Simulation summary

r2SCAN shifted to the HSE06 gap gives La3O4Br [#63] a refractive index in the long-wavelength limit of 1.93, a high-frequency dielectric constant ε∞ of 3.74, an index of refraction at 589 nm of 1.97, a zero-frequency electronic birefringence Δn(0) of 0.004, a Δn(589 nm) of 0.005 and an Abbe no. of 37. r²SCAN predicts that TiSi2O6 [#15] has a bulk modulus K of 114 GPa. r²SCAN predicts that Hf4Si3Ge [Pm] has a DOS within ~0.4 eV of EF of 0.251 states/eV per atom, a frequency of the highest optical mode at Γ in the computed cell of 409.9 1/cm and an enthalpy of mixing ΔH_mix from the Pnma end members HfSi and HfGe of 4.671 meV/atom. r²SCAN predicts that a random alloy of LaAuGe0.75Sn0.25 [P63mc] has a ΔE_mix of 9.2 meV/atom, a solid-solution interaction parameter W of 0.148 eV per shared site, a mass per unit volume of 9.45 g/cm3 and an excess volume over the linear Vegard interpolation between end members of 0.3 %. r2SCAN+rVV10 gives C7H12N2O3 [P-1] a computed minimum vertical gap between the valence and conduction bands of 4.31 eV. r²SCAN gives Ti5CrRh4 [P4/mmm] a ρλ along the worst axis of 47.0 ×10⁻¹⁶ Ω m². MEAM (force field) predicts that Fe2Co [#139] (remark: without LO-TO splitting) has a highest phonon wavenumber at q = 0 (without LO–TO splitting) of 289 1/cm. r²SCAN gives Y2Ir4Ga3Ge [P-4m2] a mean Bader charge on yttrium atoms of 1.87 e, a mean Bader charge on iridium atoms of -1.35 e, a mean Bader charge on gallium atoms of 0.45 e and a mean Bader charge on germanium atoms of 0.32 e. HSE06 with spin–orbit coupling predicts that conduction-band electrons in Ba2ZrTiS6 [#166] has a peak relaxation-time-normalized power factor at 600 K of 12 ×10¹⁰ W/(m K² s) and a peak relaxation-time-normalized power factor at 900 K of 20 ×10¹⁰ W/(m K² s). r²SCAN gives Ti4PtIn [#12] a reflectance at 450 nm of 51 %, a reflectance at 550 nm of 55 %, a reflectance at 633 nm of 56 % and a reflectance at 650 nm of 56 %. r²SCAN predicts that MgNi3Rh3P4 [#187] has a free-carrier plasma frequency of 3.22 eV, a square root of the mean-square Fermi velocity of 3.66 ×10⁵ m/s, a ρλ of 18.0 ×10⁻¹⁶ Ω m², a ħω_p,min of 3.09 eV, a max. plasma freq. of 3.47 eV and a product of resistivity and electron mean free path along the most favourable axis of 14.9 ×10⁻¹⁶ Ω m². r2SCAN+rVV10 shifted to the HSE06 gap predicts that C16H26Cl4N2O8Pt [#2] has a threshold energy for direct absorption of 1 per micrometer of 3.93 eV, a computed absorption edge offset above Eg of 0.22 eV, a threshold energy for direct absorption of 10 per micrometer of 4.38 eV, an α_direct at λ = 589 nm of 0.00 per μm and an ideal solar cell efficiency for a 0.5 μm thick absorber with direct absorption only of 0.1 %. HSE06 with spin–orbit coupling gives p-type transport in C12H22CaO14 [#5] a peak relaxation-time-normalized power factor at 300 K of 6.3 ×10¹⁰ W/(m K² s), a peak relaxation-time-normalized power factor at 600 K of 8.5 ×10¹⁰ W/(m K² s) and a peak relaxation-time-normalized power factor at 900 K of 12 ×10¹⁰ W/(m K² s). r2SCAN+rVV10 gives a cubic SrMg(110)/monoclinic AlWO4(20-1) stack (remark: this method failed a lab check: work of separation) a work of separation (WoS) of 2.25 J/m2. r2SCAN+U gives Sc2VO4 [#12] an elastic shear modulus of 92 GPa and a Young's modulus E of 227 GPa. r²SCAN gives Ti2VSbN [#63] a net spin moment of 0.00 μB/atom. r2SCAN+U predicts that Zn2MnSbO6 [P1] has an occupation n_5p per Sb atom of 1.1, an occupied Sb 5p band center relative to the valence band maximum of -5.39 eV, an occupation n_2p per O atom of 5.2 and an occupied O 2p band center relative to the valence band maximum of -3.17 eV. r²SCAN predicts that MgGa2O4 [R3m] has a largest linear electro-optic coefficient of 0.90 pm/V, a max. electro-optic FOM (n³r) of 6.11 pm/V and a max. EO figure of merit n³r/εr (εr parallel to the field) of 0.59 pm/V. r²SCAN predicts that Ni3PdN [Cmmm] has a Ni 3d projected DOS at the Fermi level (states/eV per Ni atom) of 1.07, a Pd 4d projected DOS at the Fermi level (states/eV per Pd atom) of 0.76 and a N 2p projected DOS at the Fermi level (states/eV per N atom) of 0.46. r²SCAN gives Ca2Au3In6 [#189] a σ_abs/V for a small spherical nanoparticle in water at λ = 400–700 nm of 15 μm²/μm³ and a σ_abs/V for a small spherical nanoparticle in water at λ = 700–1350 nm of 4.3 μm²/μm³. r2SCAN+U shifted to the HSE06 gap gives Ca2TiVO6 [C2/m] a computed absorption edge offset above Eg of 0.24 eV, a threshold energy for direct absorption of 10 per micrometer of 3.93 eV, an α_direct at λ = 589 nm of 0.00 per μm and an ideal solar cell efficiency for a 0.5 μm thick absorber with direct absorption only of 10.3 %. r2SCAN+rVV10 predicts that glassy Ge/Ti-doped Ta2O5 (9 cation % Ge and 7 cation % Ti) (remark: a learned potential made the glass) has a mass density ρm of 7.121 g/cm3, an elastic modulus of 91.300 GPa, a cation coordination number (mean) of 5.540, an average bond length d_avg of 1.943 Å and a formation energy per atom of -2.931 eV atom⁻¹. r2SCAN+rVV10 predicts that a cubic BaZrO3(100)/cubic Si(100) stack has a shortest interfacial contact distance of 1.70 Å and an interface dipole potential of -1.87 eV. r²SCAN predicts that La8Ir3PtAu4 [#166] has a σ_abs/V for a small spherical nanoparticle in water at λ = 400–700 nm of 20 μm²/μm³ and a σ_abs/V for a small spherical nanoparticle in water at λ = 700–1350 nm of 4.7 μm²/μm³. r²SCAN predicts that a substitutional Ga impurity at the In site (site 2 of 4) in Ni6CuIn5 [#187] (substituted fraction x = 1/15) has a cell parameter a of 5.155 Å, a c lattice constant of 8.428 Å, an average distance from the impurity site to the 6 nearest atoms of 2.513 Å and a ΔV_atom/V_atom of -1.104 %. r2SCAN+U predicts that MnSi(BO3)2 [R-3] has a nearest-neighbour B–O distance of 1.37 Å, a nearest-neighbour Si–O distance of 1.79 Å and a nearest-neighbour Mn–O distance of 2.23 Å. r²SCAN gives InIr2O6 [#11] an elongation of the Wulff shape of 1.092, a flatness of the Wulff polyhedron of 1.33, a relative area of the most exposed facet family in the Wulff construction of 27 %, a weighted surface energy of the Wulff shape of 1.33 J/m2, a formation energy of a 5-nanometer particle of -0.934 eV atom⁻¹ and a Wulff shape sphericity Ψ of 0.91. r²SCAN gives NiPt4Al [Cmmm] a reflectance at 450 nm of 62 %, a reflectance at 550 nm of 68 %, a reflectance at 633 nm of 68 % and a reflectance at 650 nm of 68 %. r²SCAN predicts that Sr2RhH5 [I4mm] has a hull distance of 0.0 meV/atom, a cohesive energy per atom of 3.26 eV atom⁻¹ and a mass per unit volume of 4.27 g/cm3. In the lab, Sr2RhH5 (fluorite-type metal lattice, Fm-3m) shows a density of 4.2 g/cm³. r2SCAN with HSE06 band edges gives ZrB12 deposited on AlSb(001) (remark: this method failed its lab check) an n-type SBH of 0.86 eV and a p-type SBH of 0.71 eV. r2SCAN+U gives Na2Ba2FeTi3Si4O18 [P1] (remark: the magnetic order is undecided) a maximum local magnetic moment of 3.36 μ_B, a magnetisation μ0M of 0.12 T and an E(lowest non-FM order) − E(FM) of 0.0 meV per magnetic atom. r2SCAN+U+rVV10 predicts that TlAgMnCl4 [#11] has a critical temperature for antiferromagnetic order of 3.7 K, a MFA critical temperature Tc of 6.4 K, a Weiss constant θ of -8.7 K, a spin wave (SW) bandwidth WSW of 0.78 meV, a spin-wave velocity along the fastest direction of 0.46 km/s and a min. magnon speed of 0.21 km/s.